DFT results

At the r2SCAN with HSE06 band edges level, Ho on Cd's site in CdPtGeO5 in C2/c (in equilibrium with the phases into which the crystal would decompose) (remark: further charges may be stable) shows a ΔH$_f$ (E$_F$ = E$_{VBM}$ + E$_g$/2) of 1.42 eV.
At the HSE06 level, K$_3$LaY$_2$Se$_6$ in C2/m shows a calculated band-gap energy of 2.85 eV.
At the HSE06 level, CaZn(TeO$_3$)$_2$ in C2/c shows a calculated min. direct gap of 4.59 eV, a bandgap calculated with spin–orbit coupling (SOC) of 4.44 eV and a calculated min. direct gap (incl. SOC) of 4.58 eV.
At the r2SCAN level, gallium-site beryllium next to oxygen-site nitrogen (Be$_{Ga}$–N$_{O}$) in beta-gallium sesquioxide (remark: Be_Ga–N_O(+2) has rearranged away from the named sites; the host may rearrange around Be_Ga–N_O(+2); Be_Ga–N_O(+1) is lower with its parts further apart) shows a (2+/+) defect level above the top of the valence band of 0.78 eV.
According to r2SCAN, Na$_2$PtH$_6$ in Fm$\bar{3}$m has a Pt 5d orbital occupancy per atom of 8.8, a platinum 5d band centre (filled states only, valence band top at zero) of -2.24 eV, a H 1s orbital occupancy per atom of 1.3 and a hydrogen 1s band centre (filled states only, valence band top at zero) of -1.86 eV.
According to PBEsol, MgCaRh$_2$Ge$_2$ in P4mm has a formation energy per atom of -0.67 eV atom⁻¹.
According to r2SCAN, NbRuRhAu in Pmmm has a volume of 15.2 Å3/atom.
At the r2SCAN+D3(BJ) level, HfTaSnTe$_6$ in P3m1 (uniaxial strain ε = +1.5% along [1$\bar{1}$00]) shows a lattice parameter a of 3.970 angstrom, a c lattice constant of 20.24 angstrom, a mass per unit volume of 7.546 g cm⁻³, an avg. NN distance r$_{NN}$ of 2.871 angstrom, a distance from tellurium to the closest atom in its first coordination shell of 2.835 angstrom and a longest center-to-vertex distance in the Te coordination polyhedron of 2.915 angstrom.
At the r2SCAN level, CaTa$_2$O$_6$ (calcium metatantalate) in C2/m shows a high-frequency relative permittivity of 3.71, an ε$_0$ − ε$_∞$ of 9.07, a refractive index n of 1.93, a birefringence of 0.178, a below-bandgap Fresnel reflectance of 0.100 and an electronic part of the polarisability (α$_{el}$) of 14.0 Å³ per formula unit.
According to r2SCAN, Mg$_4$LaZn in P4/mmm (remark: without LO-TO splitting) has an ω$_{max}$(Γ) of 266 1/cm.
At the r2SCAN level, ScMn2Pd9 in P4/mmm shows a modulus of rigidity (G) of 58.4 GPa, an elastic modulus of 156 GPa, a transverse contraction ratio of 0.34, a mass per unit volume of 10.2 g cm⁻³, a bulk modulus of 161 GPa and an elastic anisotropy index Aᵁ of 1.1.
According to r2SCAN, a random alloy of Gd1.5Y0.5BiO2 in I4/mmm has a mixing energy of 0.7 meV per atom, an enthalpic interaction parameter of 0.009 eV per shared site, a mass per unit volume of 8.36 g cm⁻³ and a relative volume deviation from Vegard's law of 0.2 %.